Simulation summary

compound  symmetry  system  method  remark  result  experiment
glassy Ta₀.₆₅Al₀.₃₅O₂.₁₅  -  -  r²SCAN+rVV10  a learned potential made the glass  density 6.47 g/cm³  -
amorphous Si74Ba26 oxynitride with 53% N  -  -  r²SCAN+rVV10  a learned potential made the glass  density 3.641 g/cm³; Young's modulus 91.113 GPa; mean coordination of the cations 4.818; mean bond length 2.152 Å; formation energy -2.035 eV/atom  -
Mn2 N3 Ni1  Immm  -  r²SCAN  -  density 6.58 g/cm³; energy above competing phases 95 meV/atom; cohesive energy 4.55 eV/atom; states at Fermi level 0.28 per eV per atom  -
Ir2 Sn3  P6₃/mmc  -  r²SCAN  -  density 11.90 g/cm³; energy above competing phases 21 meV/atom; cohesive energy 5.03 eV/atom; states at Fermi level 0.32 per eV per atom  -
glassy Hf₀.₅₂La₀.₂₅Nb₀.₂₃O₁.₉₉  -  -  r²SCAN+rVV10  a learned potential made the glass  density 7.324 g/cm³; Young's modulus 101 GPa; mean coordination of the cations 6.45; mean bond length 2.202 Å; formation energy -3.54 eV/atom  -
B2 Ge1 O6 Zn1  R-3  -  r²SCAN  -  density 4.86 g/cm³; energy above competing phases 29 meV/atom; cohesive energy 5.64 eV/atom  -
O5 Zn3 Zr1  Pc  no spin  r²SCAN  -  density 5.85 g/cm³; cohesive energy 4.99 eV/atom  -
amorphous Al89La11 oxide  -  -  r²SCAN+rVV10  a learned potential made the glass  density 3.68 g/cm³  -
Ag2 Hg1 S2 Sn1 Te2  C2  -  r²SCAN+rVV10  -  density 6.29 g/cm³; energy above competing phases 59 meV/atom; cohesive energy 2.92 eV/atom  -
As1 F6 N1 S2  C2/m  -  rev-vdW-DF2  -  density 2.78 g/cm³; energy above competing phases 65 meV/atom  density 2.66 g/cm³ (monoclinic, single crystal, 293 K, X-ray density, X-ray diffraction)
delta-MoN  P6₃mc  -  r²SCAN  -  density 9.09 g/cm³  MoN (hexagonal): density 9.2 g/cm³ (298 K)
As2 U1  P4/nmm  -  r²SCAN  -  density 9.80 g/cm³  -
V3S5  C2/m  -  r²SCAN  -  density 3.16 g/cm³; energy above competing phases 31 meV/atom; cohesive energy 4.74 eV/atom; states at Fermi level 0.16 per eV per atom  -
delafossite CuAlO2  R-3m  -  r²SCAN  -  density 5.15 g/cm³; energy above competing phases -28 meV/atom; cohesive energy 5.58 eV/atom  density 5.104 g/cm³ (rhombohedral, X-ray)
glassy Ti₀.₅₁La₀.₃Ba₀.₁₂Zr₀.₀₇O₁.₇₃  -  -  r²SCAN+rVV10  a learned potential made the glass  density 5.056 g/cm³; Young's modulus 90.958 GPa; mean coordination of the cations 6.372; mean bond length 2.283 Å; formation energy -3.534 eV/atom  -
glassy Hf₀.₆₄Al₀.₃₆O₁.₈₂  -  -  r²SCAN+rVV10  a learned potential made the glass  density 7.642 g/cm³; Young's modulus 147.566 GPa; mean coordination of the cations 5.689; mean bond length 2.023 Å; formation energy -3.551 eV/atom  -